{"compound": "2H-SnS2", "method": "r2SCAN+rVV10", "maximum eigenvalue of the hole effective-mass tensor [mₑ]": 3.63, "separation ΔE between the top valence band and the next lower band at the hole band edge [eV]": 0.41, "closest approach in energy of the next band to the lowest conduction band in the vicinity of the CBM [eV]": 3.21, "minimum splitting between the top two valence bands near the VBM [eV]": 0.02}
{"compound": "rocksalt BaO", "method": "r²SCAN", "maximum eigenvalue of the hole effective-mass tensor [mₑ]": 1.035, "separation ΔE between the top valence band and the next lower band at the hole band edge [eV]": 0.24}
{"compound": "tetragonal Bi2PbOS3", "space_group": "P4/nmm, tetragonal", "method": "r2SCAN+rVV10", "maximum eigenvalue of the hole effective-mass tensor [mₑ]": 34.1, "separation ΔE between the top valence band and the next lower band at the hole band edge [eV]": 0.20, "closest approach in energy of the next band to the lowest conduction band in the vicinity of the CBM [eV]": 0.00, "minimum splitting between the top two valence bands near the VBM [eV]": 0.00}
{"compound": "InCrGeS4", "space_group": "P2/m", "method": "r²SCAN", "maximum eigenvalue of the hole effective-mass tensor [mₑ]": 2.17, "separation ΔE between the top valence band and the next lower band at the hole band edge [eV]": 0.73, "closest approach in energy of the next band to the lowest conduction band in the vicinity of the CBM [eV]": 0.39, "minimum splitting between the top two valence bands near the VBM [eV]": 0.56}
{"compound": "vacancy-ordered double perovskite Cs2TeI6", "method": "r2SCAN+rVV10", "maximum eigenvalue of the hole effective-mass tensor [mₑ]": 1.32, "separation ΔE between the top valence band and the next lower band at the hole band edge [eV]": 0.00, "closest approach in energy of the next band to the lowest conduction band in the vicinity of the CBM [eV]": 1.27, "minimum splitting between the top two valence bands near the VBM [eV]": 0.00, "averaged effective mass of the heavier carrier type (electron or hole) [mₑ]": 1.32}
{"compound": "rhombohedral SnSrN2", "space_group": "R-3m, rhombohedral", "method": "r²SCAN", "maximum eigenvalue of the hole effective-mass tensor [mₑ]": 1.44, "separation ΔE between the top valence band and the next lower band at the hole band edge [eV]": 0.63, "smallest vertical energy difference between the electron band and the next band near the CB edge [eV]": 2.42, "minimum splitting between the top two valence bands near the VBM [eV]": 0.21}
{"compound": "monoclinic MgSr3Ge2O8", "space_group": "C2/c, monoclinic", "method": "r²SCAN", "maximum eigenvalue of the hole effective-mass tensor [mₑ]": 15.86, "separation ΔE between the top valence band and the next lower band at the hole band edge [eV]": 0.03, "closest approach in energy of the next band to the lowest conduction band in the vicinity of the CBM [eV]": 0.83, "minimum splitting between the top two valence bands near the VBM [eV]": 0.00, "splitting between the spin-up and spin-down conduction band minima [eV]": 0.00, "abs(Ev↑ − Ev↓) [eV]": 0.00}
{"compound": "hexagonal Ba3BO3P", "space_group": "P6_3/mmc, hexagonal", "method": "r²SCAN", "maximum eigenvalue of the hole effective-mass tensor [mₑ]": 4.72, "separation ΔE between the top valence band and the next lower band at the hole band edge [eV]": 0.63, "smallest vertical energy difference between the electron band and the next band near the CB edge [eV]": 0.00, "minimum splitting between the top two valence bands near the VBM [eV]": 0.32, "splitting between the spin-up and spin-down conduction band minima [eV]": 0.00, "abs(Ev↑ − Ev↓) [eV]": 0.00}
{"compound": "hexagonal BeNaAs", "space_group": "P6_3/mmc, hexagonal", "method": "r2SCAN+rVV10", "maximum eigenvalue of the hole effective-mass tensor [mₑ]": 6.384, "separation ΔE between the top valence band and the next lower band at the hole band edge [eV]": 0.00, "averaged effective mass of the heavier carrier type (electron or hole) [mₑ]": 0.55, "contrast between electron and hole directions": 10.1}
{"compound": "tetragonal SnCd2Se4", "space_group": "I-4, tetragonal", "method": "r2SCAN+rVV10", "maximum eigenvalue of the hole effective-mass tensor [mₑ]": 0.78, "separation ΔE between the top valence band and the next lower band at the hole band edge [eV]": 0.00, "closest approach in energy of the next band to the lowest conduction band in the vicinity of the CBM [eV]": 1.70, "minimum splitting between the top two valence bands near the VBM [eV]": 0.00, "splitting between the spin-up and spin-down conduction band minima [eV]": 0.00, "abs(Ev↑ − Ev↓) [eV]": 0.00}